Calculated properties

r2SCAN predicts that monoclinic VBe₂BO₆ (C2) has a Debye-averaged speed of sound of 5.45 km s⁻¹, a longitudinal sound velocity along the fastest direction of 10.06 km s⁻¹, a speed of the slowest acoustic mode in its slowest direction of 4.34 km s⁻¹, a characteristic acoustic impedance of the polycrystalline material of 28.4 MRayl and a minimum lattice thermal conductivity at 300 K (Cahill model) of 1.66 W m⁻¹ K⁻¹.
r2SCAN+rVV10 gives MgGa2Te3Se (P1) an energy above the ground-state hull of 43 meV atom⁻¹, a cohesive energy of 3.24 eV per atom, a mass per unit volume of 4.91 g cm⁻³ and a formation energy with SOC of -0.645 eV per atom.
r2SCAN gives BaPt2AlSn (P21/m) an intraband plasma frequency of 3.90 eV, a r.m.s. Fermi speed of 4.64 ×10⁵ m/s, a ρ0 × λ of 16.0 ×10⁻¹⁶ Ω m², a lowest plasma frequency ωp of 3.20 eV, a maximum plasma energy ħω_p of 4.59 eV and a ρλ product along the best axis of 11.4 ×10⁻¹⁶ Ω m².
r2SCAN gives tetragonal Ir₂Pt intermetallic (I4/mmm) an enthalpy of formation of 0.05 eV per atom.
r2SCAN predicts that orthorhombic CuNiRhS₄ (copper nickel rhodium sulfide) (Imma) has a bulk modulus of 116 GPa.
r2SCAN gives monoclinic Y₈Ag₂Ga intermetallic (C2/m) an electric field gradient Vzz at Ag of -10.3 ×10²¹ V/m², an EFG asymmetry (Ag) of 0.54, an electric field gradient Vzz at Ga of 1.56 ×10²¹ V/m², an EFG asymmetry (Ga) of 0.96, a magnitude of the Ga quadrupole coupling constant of 6.46 MHz and a highest nuclear quadrupole resonance frequency of gallium of 3.69 MHz.
r2SCAN+rVV10 gives a random alloy of Hg0.371Zn0.629Se (F-43m) an enthalpy of formation of -0.59 eV per atom.
r2SCAN gives PrGa2Al2 (I4/mmm) (remark: metallic, and in good metals electrons carry most of the heat) a ratio of bulk modulus to shear modulus of 2.51, a speed of sound (longitudinal) of 4.70 km s⁻¹, a transverse acoustic velocity of 2.40 km s⁻¹, an average acoustic velocity of 2.69 km s⁻¹, a Debye temperature θD of 295 K and a glass limit of κ_lat of 0.72 W m⁻¹ K⁻¹.